Computed values

O₁₂Po₃Rb₂Ta (R3̄m) by DFT-r2SCAN -> distance to the convex hull 65 meV/atom, cohesive energy 4.21 eV atom⁻¹, electronic density of states at the Fermi level N(EF) 0.18 per eV per atom, γ_band 7.4 mJ/(mol K²), crystallographic density Dx 6.32 g/cm^3, spin-orbit-corrected formation energy per atom -1.306 eV atom⁻¹
Ag₂GeMgTe₄ (I4̄2m) by r²SCAN+rVV10 -> isochoric heat capacity CV at T = 50 K 95.2 J/(mol K), isochoric heat capacity CV at T = 100 K 150.4 J/(mol K), isochoric heat capacity CV at T = 200 K 184.0 J/(mol K), isochoric heat capacity CV at T = 298 K 192.0 J/(mol K), isochoric heat capacity CV at T = 600 K 197.6 J/(mol K), isochoric heat capacity CV at T = 1000 K 199.2 J/(mol K)
Ni₆PdPt₂ (P4₂/mnm) by PBEsol+DMFT -> Sommerfeld coefficient γ 113.49 mJ/(mol K²)
GePd₂Sr (R3̄m) by DFT-r2SCAN -> distance to the convex hull 45 meV/atom, cohesive energy 4.16 eV atom⁻¹, electronic density of states at the Fermi level N(EF) 0.50 per eV per atom, γ_band 4.68 mJ/(mol K²), crystallographic density Dx 7.09 g/cm^3
Au₃PdSn₄ (P2/c) by DFT-r2SCAN -> distance to the convex hull 76 meV/atom, cohesive energy 3.58 eV atom⁻¹, electronic density of states at the Fermi level N(EF) 0.39 per eV per atom, γ_band 7.44 mJ/(mol K²), crystallographic density Dx 11.2 g/cm^3, spin-orbit-corrected formation energy per atom -0.152 eV atom⁻¹
AlH₃O₃ (P2₁2₁2₁) by DFT-r2SCAN -> vibrational entropy S_vib at T = 50 K 0.7 J/(mol K), vibrational entropy S_vib at T = 100 K 7.0 J/(mol K), vibrational entropy S_vib at T = 200 K 31.5 J/(mol K), vibrational entropy S_vib at T = 298 K 58.8 J/(mol K), vibrational entropy S_vib at T = 600 K 131.6 J/(mol K), vibrational entropy S_vib at T = 1000 K 199.5 J/(mol K); vs experimental value: AlH3O3 (gibbsite, P21/c): standard entropy 68.44 J/(mol K) (298.15 K, adiabatic calorimetry and DSC)
Co₆FeGa₅ (Cmmm) by DFT-r2SCAN -> distance to the convex hull 20 meV/atom, cohesive energy 4.12 eV atom⁻¹, electronic density of states at the Fermi level N(EF) 0.31 per eV per atom, γ_band 8.9 mJ/(mol K²), crystallographic density Dx 9.01 g/cm^3
NiO₈V₃ (P1) by r²SCAN+U -> isochoric heat capacity CV at T = 50 K 22 J/(mol K), isochoric heat capacity CV at T = 100 K 78 J/(mol K), isochoric heat capacity CV at T = 200 K 169 J/(mol K), isochoric heat capacity CV at T = 298 K 218 J/(mol K), isochoric heat capacity CV at T = 600 K 272 J/(mol K), isochoric heat capacity CV at T = 1000 K 289 J/(mol K)
Au4ZnGa2 (R-3m) by DFT-r2SCAN -> distance to the convex hull 74 meV/atom, cohesive energy 3.10 eV atom⁻¹, electronic density of states at the Fermi level N(EF) 0.26 per eV per atom, γ_band 4.34 mJ/(mol K²), crystallographic density Dx 13.51 g/cm^3, spin-orbit-corrected formation energy per atom -0.131 eV atom⁻¹
CuPSSi (R3m) by DFT-PBEsol -> 298.15 K entropy 96.04 J/(mol K)
Al2Te2Se (Imm2) by r²SCAN+rVV10 -> vibrational entropy S_vib at T = 50 K 29.0 J/(mol K), vibrational entropy S_vib at T = 100 K 71.0 J/(mol K), vibrational entropy S_vib at T = 200 K 133.5 J/(mol K), vibrational entropy S_vib at T = 298 K 177.5 J/(mol K), vibrational entropy S_vib at T = 600 K 260.5 J/(mol K), vibrational entropy S_vib at T = 1000 K 323.5 J/(mol K)
Ag₃S₈Sb₄ (C2/m) by DFT-r2SCAN -> distance to the convex hull 107 meV/atom, cohesive energy 2.98 eV atom⁻¹, electronic density of states at the Fermi level N(EF) 0.42 per eV per atom, γ_band 14.8 mJ/(mol K²), crystallographic density Dx 5.37 g/cm^3, spin-orbit-corrected formation energy per atom -0.147 eV atom⁻¹
Hf2ZrCoCu2Al3 (Amm2) by PBEsol+DMFT -> Sommerfeld coefficient γ 14.895 mJ/(mol K²)
O₇Si₂Ti₂ (C2/m) by hybrid HSE06, quasi-harmonic to first order, at constant pressure, with the electrons' part, if any -> constant-pressure heat capacity Cp at 300 K (HSE06) 182 J/(mol K)
Mg₂Pt₉Y (P4/mmm) by DFT-r2SCAN -> distance to the convex hull 10 meV/atom, cohesive energy 5.65 eV atom⁻¹, electronic density of states at the Fermi level N(EF) 0.80 per eV per atom, γ_band 22.7 mJ/(mol K²), crystallographic density Dx 16.53 g/cm^3, spin-orbit-corrected formation energy per atom -0.723 eV atom⁻¹
AlSc₆Zn₃ (P2₁/m) by DFT-r2SCAN -> distance to the convex hull 54 meV/atom, cohesive energy 3.53 eV atom⁻¹, electronic density of states at the Fermi level N(EF) 0.74 per eV per atom, γ_band 17.5 mJ/(mol K²), crystallographic density Dx 4.11 g/cm^3
Al₃CoPd₂ (P4/mmm) by PBEsol+DMFT -> Sommerfeld coefficient γ 14.934 mJ/(mol K²)
CoFe₅Hf₆ (Immm) by PBEsol+DMFT -> Sommerfeld coefficient γ 32.78 mJ/(mol K²)
defect chalcopyrite Ga₂HgSe₄ (I4̄) by r²SCAN+rVV10 -> isochoric heat capacity CV at T = 50 K 67.2 J/(mol K), isochoric heat capacity CV at T = 100 K 119.7 J/(mol K), isochoric heat capacity CV at T = 200 K 156.1 J/(mol K), isochoric heat capacity CV at T = 298 K 165.9 J/(mol K), isochoric heat capacity CV at T = 600 K 172.2 J/(mol K), isochoric heat capacity CV at T = 1000 K 173.6 J/(mol K)
Cu₄Si₆Zr₃ (I4/mmm) by DFT-r2SCAN -> isochoric heat capacity CV at T = 50 K 47 J/(mol K), isochoric heat capacity CV at T = 100 K 151 J/(mol K), isochoric heat capacity CV at T = 200 K 254 J/(mol K), isochoric heat capacity CV at T = 298 K 289 J/(mol K), isochoric heat capacity CV at T = 600 K 315 J/(mol K), isochoric heat capacity CV at T = 1000 K 321 J/(mol K)
BaSr₂ (Immm) by DFT-r2SCAN -> distance to the convex hull 14 meV/atom, cohesive energy 1.87 eV atom⁻¹, γ_band 8.16 mJ/(mol K²), crystallographic density Dx 2.87 g/cm^3
Mg₂Ni₉Sc (R3̄m), (0001) biaxial strain, ε∥ = +2%, ε⊥ = 0 by PBEsol+DMFT -> Sommerfeld coefficient γ 68.29 mJ/(mol K²)
CuGaGe (F4̄3m) by PET-OMAD-S (machine-learned potential) -> softest optical mode frequency at q = 0 (negative if unstable) 147.8 cm^-1, coefficient of linear expansion at 300 K averaged over the three principal axes 17.98 ×10⁻⁶ K⁻¹, Grüneisen parameter at 300 K 1.865, Cp(300 K) 73.92 J/(mol K), 298.15 K entropy 112.56 J/(mol K)
Cl₃In (C2/m) by r²SCAN+rVV10 -> isochoric heat capacity CV at T = 50 K 32.0 J/(mol K), isochoric heat capacity CV at T = 100 K 62.4 J/(mol K), isochoric heat capacity CV at T = 200 K 86.4 J/(mol K), isochoric heat capacity CV at T = 298 K 93.2 J/(mol K), isochoric heat capacity CV at T = 600 K 98.0 J/(mol K), isochoric heat capacity CV at T = 1000 K 99.2 J/(mol K); vs experimental value: heat capacity 95.3 J/(mol K) (298 K)